Calculated properties

compound, symmetry, theory, vibrational entropy S_vib at T = 50 K [J/(mol K)], vibrational entropy S_vib at T = 100 K [J/(mol K)], vibrational entropy S_vib at T = 200 K [J/(mol K)], vibrational entropy S_vib at T = 298 K [J/(mol K)], vibrational entropy S_vib at T = 600 K [J/(mol K)], vibrational entropy S_vib at T = 1000 K [J/(mol K)]
MnPd4, I4/m, r2SCAN meta-GGA, 17.0, 62.0, 133.0, 179.5, 265.0, 328.0
ThCu2Ba2Se5, #12, r2SCAN+rVV10, 64, 171, 322, 416, 588, 715
MoW7Se16, #187, r2SCAN+rVV10, 62, 216, 514, 725, 1126, 1428
Zr3Te, #82, r2SCAN meta-GGA, 14.8, 50.8, 107.6, 144.8, 212.8, 263.6
lithium metaarsenate (LiAsO3), #15, r2SCAN meta-GGA, 6.0, 22.5, 59.0, 91.0, 162.0, 221.5
CoSnTeO6, P-31c, r2SCAN+U, 9.0, 36.9, 100.8, 158.4, 290.7, 398.7
VCa4F10, #12, r2SCAN+U, 12, 70, 220, 342, 584, 771
WCu6SiS8, #186, r2SCAN meta-GGA, 50, 149, 330, 464, 725, 925
BiGaPd2Ti2, #122, r2SCAN meta-GGA, 19.8, 67.2, 147.6, 202.2, 303.6, 379.2
chalcopyrite AgInS2, I-42d, r2SCAN meta-GGA, 30.8, 64.8, 116.4, 152.0, 218.8, 269.2
NiInCr4Se8, F-43m, r2SCAN meta-GGA, 43, 148, 330, 456, 693, 869
Mg4VO5, I4/m, r2SCAN+U, 2, 15, 77, 142, 290, 412
Bi2O6C4, #12, r2SCAN+rVV10, 32, 86, 175, 245, 400, 534
FeCo2S4, #227, r2SCAN meta-GGA, 6.3, 32.9, 101.5, 158.2, 270.9, 357.7
MnGaF5·2H2O, Imma, r2SCAN+U, 20, 68, 165, 246, 417, 558
FeSnF6, P-1, r2SCAN+U, 19.2, 61.6, 141.6, 204.0, 330.4, 428.8